We ran r2SCAN with HSE06 band edges on a vacancy on the Se sublattice in CuYSe2 (space group No. 10) (lattice site 2n, (x, y, z) = (0.26, 0.5, 0.17), synthesis conditions where the defect forms most readily) and found that its ΔH_f (E_F = E_VBM + E_g/2) is 3.38 eV.
We ran r2SCAN with HSE06 band edges on a vacancy on the Sc sublattice in ScAgSe2 (space group No. 164) (in the growth limit that most favours this defect) (remark: further charges may be stable) and found that its ΔH_f (E_F = E_VBM + E_g/2) is 0.16 eV.
When a vacancy on the O sublattice in La2SiO4Se (space group No. 57) (at (0.23, 0.58, 0.03), Wyckoff 8e, for the growth condition that minimizes the defect's E_f) is calculated with r2SCAN with HSE06 band edges, the ΔH_f (E_F = E_VBM + E_g/2) is 1.06 eV.
We ran r2SCAN+rVV10 with HSE06 band edges on a Se self-interstitial in ZnMgSe2 (space group No. 31) (in the growth limit that most favours this defect) and found that its ΔH_f (E_F = E_VBM + E_g/2) is 1.89 eV.
We ran r2SCAN with HSE06 band edges on a substitutional As impurity at the Si site in AlMnSi (space group No. 107) (in the growth limit that most favours this defect) (remark: further charges may be stable) and found that its ΔH_f (E_F = E_VBM + E_g/2) is 1.64 eV.
When O on N's site in MgMoN2 (space group P63/mmc) (in the growth that favours it most) is calculated with r2SCAN with HSE06 band edges (remark: further charges may be stable), the ΔH_f (E_F = E_VBM + E_g/2) is 1.31 eV.
We ran r2SCAN with HSE06 band edges on a vacancy on the Pd sublattice in PdNa2P2O7 (space group No. 15) (in the growth limit that most favours this defect) (remark: further charges may be stable) and found that its ΔH_f (E_F = E_VBM + E_g/2) is 2.13 eV.
When a vacancy on the Na sublattice in sodium metathioborate (space group No. 167) (in the growth limit that most favours this defect) is calculated with r2SCAN with HSE06 band edges (remark: further charges may be stable), the ΔH_f (E_F = E_VBM + E_g/2) is 0.09 eV.
When a substitutional K impurity at the Ba site in dibarium trisilicate (space group No. 14) (at (0.08, 0.23, 0.11), Wyckoff 4e, for the growth condition that minimizes the defect's E_f) is calculated with r2SCAN with HSE06 band edges (remark: further charges may be stable), the ΔH_f (E_F = E_VBM + E_g/2) is -0.11 eV.
When antisite Se on the Te sublattice in HfCu2Te2Se (space group No. 12) (4i, frac. coords. 0.42 0 0.63, growth conditions minimizing the defect's E_form) is calculated with r2SCAN with HSE06 band edges, the ΔH_f (E_F = E_VBM + E_g/2) is 0.16 eV.
When As on Se's site in ZnAlAsSe (space group R3m) (in the growth that favours it most) is calculated with r2SCAN with HSE06 band edges, the ΔH_f (E_F = E_VBM + E_g/2) is 0.00 eV.
We ran r2SCAN with HSE06 band edges on antisite S on the Se sublattice in GaCuSeS (space group No. 24) (in the growth limit that most favours this defect) and found that its ΔH_f (E_F = E_VBM + E_g/2) is 0.00 eV.
We ran r2SCAN with HSE06 band edges on La on Ca's site in Ca4Ta2O9 (space group P21/c) (site 4e at 0.29 0.5 0.77, in the growth that favours it most) (remark: further charges may be stable) and found that its ΔH_f (E_F = E_VBM + E_g/2) is -1.43 eV.
We ran r2SCAN with HSE06 band edges on Sm on Ca's site in Ca4GeN4 (space group P21/c) (site 4e at 0.05 0.08 0.38, in the growth that favours it most) and found that its ΔH_f (E_F = E_VBM + E_g/2) is -0.05 eV.
We ran r2SCAN with HSE06 band edges on a substitutional Sr impurity at the Na site in PtNa2H6 (space group No. 225) (μ_i fixed by the host's decomposition phases) and found that its ΔH_f (E_F = E_VBM + E_g/2) is -1.10 eV.
We ran r2SCAN+rVV10 with HSE06 band edges on a substitutional In impurity at the Zn site in hexagonal zinc telluride (space group No. 186) (in the growth limit that most favours this defect) (remark: further charges may be stable) and found that its ΔH_f (E_F = E_VBM + E_g/2) is 0.64 eV.